[r²SCAN] monoclinic Gd2Y2O4TeF2 (P21/c): net moment = 0.00 μB/formula unit
[r²SCAN] CrRe2Se4 (P1): magnetic moment = 0.00 μB/formula unit
[PBE+U] Mn5ZnO8 (F-43m) (remark: another spin order may be lower): total magnetic moment = 21.0 μB per formula unit
[LDA] tetragonal Cs2VI5Br (I4mm) (remark: another spin order may be lower): total magnetic moment = 1.00 μB per formula unit
[PBEsol+SOC] orthorhombic PuOsB4 (plutonium osmium boride) (Cmmm) (remark: not the ground state): magnetic moment = 3.83 μB per formula unit
[PBEsol+SOC] orthorhombic KU2S6 (potassium uranium sulfide) (Immm) (remark: doubtful; another spin order may be lower): magnetic moment = 2.37 μB/formula unit
[r²SCAN+U] monoclinic Mn2(CO3)(SeO3) (P21/m): total spin moment = 0.00 μB per formula unit
[r²SCAN+U] cubic Na4BaCu3F12 (sodium barium copper fluoride) (Im-3): magnetic moment = 3.0 μB/formula unit
[r²SCAN+U] spodiosite-type Ca2CrO4Cl (remark: the magnetic order is undecided): total magnetic moment per formula unit = 1.00 μB
[PBEsol] tetragonal La4Al3O10 (lanthanum aluminum oxide) (I4/mmm): magnetic moment = 0.00 μB/formula unit
[MS-B86bl] Mn2FeAl (F-43m) (remark: another spin order may be lower): total magnetic moment = 6.63 μB per formula unit
[r²SCAN] orthorhombic Ti4Cr2Si5 (titanium chromium silicide) (Ibam): total magnetic moment per formula unit = 0.00 μB
[r²SCAN] tetragonal LiPt2Al intermetallic (I4/mmm): magnetic moment = 0.00 μB per formula unit
[r²SCAN] tetragonal Mn2SiO4 (I-42m): net magnetic moment = 0.00 μB per formula unit
[HSE06] zinc-blende BeSe: magnetic moment per formula unit = 0.00 μB
[r²SCAN] trigonal Ru3Ir2Co5 intermetallic (P3m1) (remark: another spin order may be lower): magnetic moment = 9.98 μB/formula unit
[r²SCAN] orthorhombic Sr2Nb2O7 (strontium niobium oxide) (Cmc21): net moment = 0.00 μB/formula unit
[PBEsol] trigonal Ti2Si2CrC5 (P3m1) (remark: another spin order may be lower): total magnetic moment per formula unit = 1.99 μB
[HSE06] rhombohedral TiAlO3 (titanium aluminum oxide) (R-3) (remark: other calculations of this phase find no net moment): magnetic moment per formula unit = 1.0 μB
[r²SCAN] tetragonal AgTe2 (silver telluride) (P-421m): magnetic moment = 0.00 μB per formula unit
[r²SCAN+rVV10] hexagonal CsYbSe2 (cesium ytterbium selenide) (P63/mmc): net moment = 0.00 μB/formula unit
[r²SCANh] triclinic AgMg31Ti7NbN32 (P1): total spin moment = 0.00 μB per formula unit
[HSE06] orthorhombic Fe2CoNi2Ir7 intermetallic (Cmm2) (remark: another spin order may be lower): net magnetic moment per formula unit = 12.80 μB
[HSE06] trigonal ThAu2As2 (thorium gold arsenide) (P-3m1): net moment = 0.00 μB per formula unit